Task: estimate the r2SCAN meta-GGA result for ZrTiTaVN₂ (No. 28) (2/2 superlattice).
Answer: mean interatomic distance between zirconium and its 5 nearest neighbouring atoms 2.281 angstrom